{"compound": "wurtzite AlN", "space_group": "P63mc", "method": "WC", "volume of the conventional unit cell [Å³]": 42.15, "number of formula units Z": 2}
{"compound": "MgCdTe₂", "space_group": "P3m1", "method": "PBEsol", "volume of the conventional unit cell [Å³]": 134.4, "number of atoms in the cell": 4}
{"compound": "Ge₂Sb₂SeTe₄", "space_group": "Cm", "method": "PBEsol", "volume of the conventional unit cell [Å³]": 520.8, "number of formula units Z": 2}
{"compound": "Au₃Ag₃Sn₂", "space_group": "Amm2", "method": "MACE-MPA-0 (machine-learned potential)", "volume of the conventional unit cell (16 atoms) [Å³]": 313.4, "volume per atom [Å³]": 19.59}